1. Rb₂SiCl₆ (Fm-3m): r²SCAN+rVV10 number of electrons in occupied 4p states per Rb atom 6.0, occupied Rb 4p band center relative to the valence band maximum -8.54 eV, number of electrons in occupied 3p states per Si atom 2.0, number of electrons in occupied 3p states per Cl atom 5.5, occupied Cl 3p band center relative to the valence band maximum -1.68 eV
2. CoPdSb6 (C2/m): r²SCAN+rVV10 number of electrons in occupied 3d states per Co atom 8.0, Co 3d-band center vs. EF (occupied states) -2.20 eV, number of electrons in occupied 4d states per Pd atom 9.2, Pd 4d-band center vs. EF (occupied states) -4.40 eV, number of electrons in occupied 5s states per Sb atom 1.7, Sb 5s-band center vs. EF (occupied states) -9.77 eV
3. NpPaO₆ (I4/mmm): r²SCAN number of electrons in occupied 5f states per Np atom 3.5, occupied Np 5f band center relative to the valence band maximum -2.44 eV, number of electrons in occupied 2p states per O atom 4.4, occupied O 2p band center relative to the valence band maximum -2.39 eV
4. VCrMgS₄ (Imma): r²SCAN number of electrons in occupied 3d states per Cr atom 4.6, occupied Cr 3d band center relative to the valence band maximum -2.42 eV, number of electrons in occupied 3d states per V atom 3.5, occupied V 3d band center relative to the valence band maximum -1.94 eV, number of electrons in occupied 3p states per S atom 4.9, occupied S 3p band center relative to the valence band maximum -3.22 eV
5. Al₁₂FeV (Amm2): r²SCAN number of electrons in occupied 3d states per V atom 4.3, V 3d-band center vs. EF (occupied states) -1.32 eV, number of electrons in occupied 3d states per Fe atom 7.2, Fe 3d-band center vs. EF (occupied states) -1.62 eV, number of electrons in occupied 3p states per Al atom 2.1, Al 3p-band center vs. EF (occupied states) -4.05 eV
6. VNbB₄ (Immm): r²SCAN number of electrons in occupied 4d states per Nb atom 4.1, Nb 4d-band center vs. EF (occupied states) -4.81 eV, number of electrons in occupied 3d states per V atom 3.9, V 3d-band center vs. EF (occupied states) -2.94 eV, number of electrons in occupied 2p states per B atom 2.5, B 2p-band center vs. EF (occupied states) -6.10 eV
7. ordered Hf₀.₅Zr₀.₅Zn (P4/mmm): r²SCAN number of electrons in occupied 5d states per Hf atom 3.6, Hf 5d-band center vs. EF (occupied states) -1.98 eV, number of electrons in occupied 4d states per Zr atom 3.5, Zr 4d-band center vs. EF (occupied states) -1.69 eV, number of electrons in occupied 3d states per Zn atom 9.9, Zn 3d-band center vs. EF (occupied states) -7.35 eV
8. CoFe₃Sb₂P₆O₂₄ (R3): r²SCAN+U number of electrons in occupied 5p states per Sb atom 1.3, occupied Sb 5p band center relative to the valence band maximum -4.14 eV, number of electrons in occupied 3p states per P atom 1.0, occupied P 3p band center relative to the valence band maximum -5.07 eV, number of electrons in occupied 2p states per O atom 5.1, occupied O 2p band center relative to the valence band maximum -2.99 eV
9. PtRb₂I₂Br₄ (I4/mmm): r²SCAN+rVV10 number of electrons in occupied 4p states per Rb atom 6.0, occupied Rb 4p band center relative to the valence band maximum -9.82 eV, number of electrons in occupied 5d states per Pt atom 8.4, occupied Pt 5d band center relative to the valence band maximum -3.63 eV, number of electrons in occupied 5p states per I atom 5.3, occupied I 5p band center relative to the valence band maximum -1.44 eV
10. In₃La₁₀Sb₃ (P-62m): r²SCAN number of electrons in occupied 5d states per La atom 2.1, La 5d-band center vs. EF (occupied states) -1.39 eV, number of electrons in occupied 4f states per La atom 0.1, La 4f-band center vs. EF (occupied states) -1.07 eV, number of electrons in occupied 5s states per In atom 1.2, In 5s-band center vs. EF (occupied states) -5.10 eV
11. Ga₂InZr (P4/mmm): r²SCAN number of electrons in occupied 4d states per Zr atom 3.3, Zr 4d-band center vs. EF (occupied states) -2.67 eV, number of electrons in occupied 5s states per In atom 1.0, In 5s-band center vs. EF (occupied states) -6.44 eV, number of electrons in occupied 5p states per In atom 2.0, In 5p-band center vs. EF (occupied states) -4.38 eV
12. Sn₄AlPd₃Sr₂ (P-4m2): r²SCAN number of electrons in occupied 5p states per Sn atom 3.0, Sn 5p-band center vs. EF (occupied states) -2.80 eV
13. Ba2PtZn2 (C2/m): r²SCAN number of electrons in occupied 5p states per Ba atom 6.0, Ba 5p-band center vs. EF (occupied states) -14.07 eV, number of electrons in occupied 5d states per Pt atom 9.5, Pt 5d-band center vs. EF (occupied states) -2.98 eV, number of electrons in occupied 3d states per Zn atom 10, Zn 3d-band center vs. EF (occupied states) -7.45 eV
14. Sr5RhAg (P21/m): r²SCAN number of electrons in occupied 4d states per Rh atom 9.1, Rh 4d-band center vs. EF (occupied states) -1.50 eV, number of electrons in occupied 4d states per Ag atom 9.9, Ag 4d-band center vs. EF (occupied states) -5.00 eV
15. BaCdSe₂O₆ (Pnma): r²SCAN number of electrons in occupied 2p states per O atom 5.0, occupied O 2p band center relative to the valence band maximum -2.52 eV
16. orthorhombic CaKF₃ (Pnma): r²SCAN number of electrons in occupied 3p states per K atom 6.0, occupied K 3p band center relative to the valence band maximum -9.36 eV, number of electrons in occupied 2p states per F atom 5.8, occupied F 2p band center relative to the valence band maximum -0.58 eV
17. Pd₈As₂P (C2/m): r²SCAN number of electrons in occupied 3p states per P atom 3.5, P 3p-band center vs. EF (occupied states) -5.30 eV
18. InRh₃La₂ (R-3m): r²SCAN number of electrons in occupied 5d states per La atom 2.1, La 5d-band center vs. EF (occupied states) -2.55 eV, number of electrons in occupied 4f states per La atom 0.2, La 4f-band center vs. EF (occupied states) -1.90 eV, number of electrons in occupied 4d states per Rh atom 8.4, Rh 4d-band center vs. EF (occupied states) -2.27 eV
19. Pt₂IrRh (I-4m2): r²SCAN number of electrons in occupied 4d states per Rh atom 8.2, Rh 4d-band center vs. EF (occupied states) -3.05 eV, number of electrons in occupied 5d states per Ir atom 7.8, Ir 5d-band center vs. EF (occupied states) -3.46 eV, number of electrons in occupied 5d states per Pt atom 8.8, Pt 5d-band center vs. EF (occupied states) -3.97 eV
20. C₁₂H₈O₃ (P-1): r²SCAN+rVV10 number of electrons in occupied 2p states per C atom 2.6, occupied C 2p band center relative to the valence band maximum -5.29 eV, number of electrons in occupied 1s states per H atom 0.7, occupied H 1s band center relative to the valence band maximum -5.88 eV, number of electrons in occupied 2p states per O atom 4.2, occupied O 2p band center relative to the valence band maximum -4.98 eV
21. ordered LaSb₀.₇₅As₀.₂₅ (Cmmm): r²SCAN+rVV10 number of electrons in occupied 5d states per La atom 1.9, number of electrons in occupied 4f states per La atom 0.2, La 4f-band center vs. EF (occupied states) -1.17 eV, number of electrons in occupied 5s states per Sb atom 1.5, Sb 5s-band center vs. EF (occupied states) -8.40 eV, number of electrons in occupied 5p states per Sb atom 3.8
22. ZnNiGe (I4/mmm): r²SCAN number of electrons in occupied 3d states per Ni atom 9.0, Ni 3d-band center vs. EF (occupied states) -2.27 eV, number of electrons in occupied 3d states per Zn atom 10, Zn 3d-band center vs. EF (occupied states) -7.43 eV, number of electrons in occupied 4s states per Ge atom 1.5, Ge 4s-band center vs. EF (occupied states) -8.91 eV
23. MgMn₅TiP₆O₂₄ (P1): r²SCAN+U number of electrons in occupied 2p states per O atom 5.1, occupied O 2p band center relative to the valence band maximum -4.01 eV
24. BiLa₂O₅ (P2₁/c): r²SCAN number of electrons in occupied 5d states per La atom 1.1, La 5d-band center vs. EF (occupied states) -3.06 eV, number of electrons in occupied 4f states per La atom 0.2, La 4f-band center vs. EF (occupied states) -2.14 eV, number of electrons in occupied 6s states per Bi atom 1.4, Bi 6s-band center vs. EF (occupied states) -9.06 eV
25. TaHfGe (Pnma): r²SCAN number of electrons in occupied 4p states per Ge atom 3.1, Ge 4p-band center vs. EF (occupied states) -3.28 eV
26. PuNpKBr₆ (P-31c): r²SCAN+U number of electrons in occupied 3p states per K atom 6.0, occupied K 3p band center relative to the valence band maximum -15.54 eV, number of electrons in occupied 6d states per Np atom 1.6, number of electrons in occupied 5f states per Np atom 4.2, occupied Np 5f band center relative to the valence band maximum -2.43 eV, number of electrons in occupied 6d states per Pu atom 1.3
27. PdNF (P-1): r²SCAN+rVV10 number of electrons in occupied 4d states per Pd atom 8.7, Pd 4d-band center vs. EF (occupied states) -2.76 eV, number of electrons in occupied 2p states per N atom 2.8, N 2p-band center vs. EF (occupied states) -7.94 eV, number of electrons in occupied 2p states per F atom 5.6, F 2p-band center vs. EF (occupied states) -5.00 eV
28. C₄H₁₂N₄O₆ (C2/c): r²SCAN+rVV10 number of electrons in occupied 2p states per C atom 2.9, occupied C 2p band center relative to the valence band maximum -5.14 eV, number of electrons in occupied 1s states per H atom 0.6, occupied H 1s band center relative to the valence band maximum -5.77 eV, number of electrons in occupied 2p states per O atom 4.5, occupied O 2p band center relative to the valence band maximum -2.87 eV
29. CdCaSrAsP (Cmc2₁): r²SCAN+rVV10 number of electrons in occupied 4d states per Cd atom 10, occupied Cd 4d band center relative to the valence band maximum -8.74 eV, number of electrons in occupied 4s states per As atom 1.8, occupied As 4s band center relative to the valence band maximum -10.17 eV, number of electrons in occupied 4p states per As atom 4.8, occupied As 4p band center relative to the valence band maximum -1.81 eV
30. TiAcTlS₄ (P2₁/m): r²SCAN+rVV10 number of electrons in occupied 6s states per Tl atom 1.9, occupied Tl 6s band center relative to the valence band maximum -3.48 eV, number of electrons in occupied 6p states per Tl atom 0.8, number of electrons in occupied 6d states per Ac atom 1.8, number of electrons in occupied 5f states per Ac atom 0.5, occupied Ac 5f band center relative to the valence band maximum -2.99 eV
31. RhLaSb (Pnma): r²SCAN number of electrons in occupied 5s states per Sb atom 1.5, Sb 5s-band center vs. EF (occupied states) -9.69 eV, number of electrons in occupied 5p states per Sb atom 3.4, Sb 5p-band center vs. EF (occupied states) -3.13 eV
32. GaCuHfGe (P4/nmm): r²SCAN number of electrons in occupied 5d states per Hf atom 3.2, Hf 5d-band center vs. EF (occupied states) -2.56 eV, number of electrons in occupied 3d states per Cu atom 9.7, Cu 3d-band center vs. EF (occupied states) -3.56 eV, number of electrons in occupied 4s states per Ga atom 1.1, Ga 4s-band center vs. EF (occupied states) -6.12 eV